Simulation summary

crystal; space group; case; method; remark; result
intermetallic CaTiIr; P4/nmm; -; PET-OMat-S (machine-learned potential); -; bulk modulus 61 GPa
intermetallic Fe₂SnPb; Imm2; -; PBEsol; -; volume 18.1 Å³/atom
CsRb2AlS3; C2/m; -; r²SCAN+rVV10; -; "hole mass (at 17° from the normal to the ab plane) 5.3 m_e; hole mass (along b) 5.5 m_e; hole mass (at 17° from a) 9.1 m_e"
B₃O₉ScSr₃; R-3; -; r²SCAN; -; "mean Bader basin volume (Sr) 16.3 Å³; mean Bader basin volume (Sc) 8.3 Å³; mean Bader basin volume (B) 1.5 Å³; mean Bader basin volume (O) 14.8 Å³"
BrIRb₂; R-3m; -; r²SCAN+rVV10; -; electron effective mass 0.37 m_e
samarium tantalum oxide (Sm₃TaO₇); C222₁; at 600 kelvin; r²SCAN; -; "lattice thermal conductivity (a) 1.5 W/(m K); lattice thermal conductivity (b) 1.6 W/(m K); lattice thermal conductivity (c) 2.4 W/(m K)"
lanthanum ruthenium germanide (La₅Ru₂Ge); I4/mcm; -; r²SCAN; -; "mean Bader basin volume (La) 25.2 Å³; mean Bader basin volume (Ru) 27.3 Å³; mean Bader basin volume (Ge) 35.1 Å³"
Sr3Mn2N4; Pnna; -; r²SCAN; -; magnetic moment 0.00 μB/atom
amorphous Al54Na25P11Si10 oxide; -; -; r²SCAN+rVV10; a learned potential made the glass; "density 2.674 g/cm³; Young's modulus 79.623 GPa; mean coordination of the cations 4.581; mean bond length 1.952 Å; formation energy -2.927 eV/atom"
lithium titanium vanadium oxide (Li₃TiV₂O₆); P-1; -; r²SCAN; -; mean spins with what they induce (V) 2.14 μB
GaCrTe3; P21/m; -; r²SCAN+rVV10 shifted to the HSE06 gap; -; "calculated onset above band gap 0.38 eV; onset of direct absorption at 10 per μm 1.77 eV; direct absorption at 589 nm 27 per μm; efficiency of an ideal solar cell 0.5 μm thick by direct absorption 11.7 %"
potassium manganese protactinium oxide (KMnPaO₅); C2/c; -; r²SCAN+U; -; "electrons per atom (filled shells, Pa 5f) 1.5; band centre from the valence band top (filled shells, Pa 5f) -2.92 eV; electrons per atom (filled shells, O 2p) 4.7; band centre from the valence band top (filled shells, O 2p) -3.23 eV"